NaCl-type ScSe, biaxial ε∥ = -1%, (001) plane / DFT-LDA / average DOS within approximately ±0.2 eV of the Fermi level 0.559 states/eV per atom / avg. Fermi velocity vF 6.912 10⁵ m/s / energy difference ΔE with respect to the unstrained lattice 3.566 meV per atom / mean biaxial stress (tension positive) -2.899 GPa
trigonal BaSi₂ [P3̄m1], biaxial ε∥ = -0.75%, (112̄0) plane / WC / average DOS within approximately ±0.2 eV of the Fermi level 0.282 states/eV per atom / avg. Fermi velocity vF 6.115 10⁵ m/s
AlB₇N₄P₄ [Cm], freestanding sheet, thickness 1 layer / HSE06+D3(BJ) / average DOS within approximately ±0.2 eV of the Fermi level 0.041 states/eV per atom
TiAlH6 [R-3] / DFT (PBEsol) / average DOS within approximately ±0.2 eV of the Fermi level 0.298 states/eV per atom
Rh₂NpGe₂ [I4/mmm] / DFT-LDA / average DOS within approximately ±0.2 eV of the Fermi level 2.232 states/eV per atom / spin polarisation in the vicinity of the Fermi level 78.29 % / largest single-site spin moment (m_max) 3.505 μ_B
Al₃Fe₄Ge [P4/mmm] / DFT (PBEsol) / average DOS within approximately ±0.2 eV of the Fermi level 0.987 states/eV per atom / spin polarisation in the vicinity of the Fermi level -50.86 % / isotropic shear modulus μ (Hill approximation) 114.6 GPa / Hill-averaged Young's modulus 288.3 GPa / elastic stiffness constant C11 311.1 GPa / elastic stiffness constant C12 146.1 GPa
In4BAs3Sb2 [Cm] / r2SCAN meta-GGA / average DOS within approximately ±0.2 eV of the Fermi level 0.066 states/eV per atom
TaSi₂ [C2/m], uniaxially strained by -1% along [001] / r2SCAN meta-GGA / average DOS within approximately ±0.2 eV of the Fermi level 0.528 states/eV per atom / energy difference ΔE with respect to the unstrained lattice 1.164 meV per atom / uniaxial stress (tension positive) -2.287 GPa
L10 VIr [P4/mmm] / HSE06 hybrid DFT / average DOS within approximately ±0.2 eV of the Fermi level 0.758 states/eV per atom / avg. Fermi velocity vF 5.911 10⁵ m/s
Zn₂Cu₂CaBa [P3̄m1] / MS-B86bl / average DOS within approximately ±0.2 eV of the Fermi level 0.573 states/eV per atom
Ti₃S [R3̄c] / DFT (PBEsol) / average DOS within approximately ±0.2 eV of the Fermi level 0.978 states/eV per atom / isotropic shear modulus μ (Hill approximation) 30.72 GPa / Hill-averaged Young's modulus 85.29 GPa / elastic stiffness constant C11 195.0 GPa / elastic stiffness constant C12 98.49 GPa / elastic stiffness constant C13 99.21 GPa
GaMoAs [P4/nmm], keeping the TaGaAs lattice / DFT (PBEsol) / average DOS within approximately ±0.2 eV of the Fermi level 0.220 states/eV per atom